Compound, Symmetry, System, Functional, Remark, Mean electron effective mass [m_e]
orthorhombic hafnium oxide, "Pmn2₁, #31", sheared by +2.25% between the [100] and [010] axes, hybrid DFT (HSE06), -, 1.04
orthorhombic trivanadium heptoxide, "Pmmn, #59", -, r2SCAN+U+rVV10, -, 5.90
SrSnO3, Imma, +1% biaxial strain in the (100) plane, DFT (r2SCAN), -, 0.33
rhombohedral BiRhO₃, "R3c, #161", -, DFT (r2SCAN), -, 1.10
monoclinic ordered AuBSTe₀.₅Se₀.₅, "C2, #5", -, SCAN+rVV10, doubtful, 0.12
rhombohedral KBa₃RuO₆, "R3̄c, #167", -, DFT (r2SCAN), -, 20.00
monoclinic Na₃YCr₂S₆, "C2/m, #12", -, DFT (r2SCAN), -, 6.20
rhombohedral CaTl₂Se₂O₈, "R3̄m, #166", -, HISS+SOC, -, 1.18
monoclinic GeSiS₃, "P2₁/c, #14", -, r2SCAN+rVV10, -, 0.58
triclinic Ca₂Bi₁₀O₁₇, "P1, #1", -, r2SCAN+rVV10, -, 1.70
cubic Ca₆Si₂NF, "Fm3̄m, #225", -, DFT (r2SCAN), -, 0.14
Ba8AgBi5, I-4, -, r2SCAN+rVV10, -, 1.50